Calculated properties

Cu3In in P63/mmc; PET-OMat-S (machine-learned potential); conventional cell volume (Z = 2): 113.9 Å³; volume per atom: 14.24 Å³
AgZn2GaS4 in I-42m; DFT (PBEsol); conventional cell volume (16 atoms): 320.9 Å³
ordered ZnSe0.5Te0.5 in Cm; Stillinger-Weber (force field); conventional cell volume (8 atoms): 205.1 Å³; volume per atom: 25.64 Å³
CrSiSe3 in R-3; r2SCAN+rVV10; conventional cell volume (hexagonal axes): 660.3 Å³; number of formula units Z: 6
Cd3HgZnTe5 in P1; PET-OMAD-S (machine-learned potential); conventional cell volume: 659.2 Å³; number of atoms in the cell: 20; volume per atom: 32.96 Å³
Pt2NiAl in P4/mmm; optPBE-vdW; conventional cell volume (4 atoms): 55.99 Å³
ZnCu3O4 in I4mm; PBE+D3(BJ); conventional cell volume (Z = 2): 188.9 Å³; volume per atom: 11.81 Å³
CaPd2B in P6222; r2SCAN meta-GGA; conventional cell volume (Z = 3): 194.6 Å³; volume per atom: 16.22 Å³
NaSc(SeO3)2 in Pnma; r2SCAN meta-GGA; conventional cell volume: 573.2 Å³; number of atoms in the cell: 40
VAu in P4/nmm; MACE-MPA-0 (machine-learned potential); conventional cell volume: 61.88 Å³; number of formula units Z: 2
ZnSnSbBi in R3m; DFT-LDA; conventional cell volume (hexagonal axes): 376.9 Å³; number of atoms in the cell: 12
Pa3As in Pm-3m; DFT (PBE); conventional cell volume (4 atoms): 88.76 Å³
MgWSe4 in P2/c; r2SCAN meta-GGA; conventional cell volume: 284.7 Å³; number of atoms in the cell: 12
SrBi2As2 in R-3m; r2SCAN+rVV10; conventional cell volume (hexagonal axes): 450.9 Å³; number of atoms in the cell: 15; volume per atom: 30.06 Å³
MgIn2O4 in Imma; DFT (PBEsol); conventional cell volume (28 atoms): 351.7 Å³
Cs2Ce2PaS6 in C2/m; r2SCAN+rVV10; conventional cell volume: 738.1 Å³; number of atoms in the cell: 22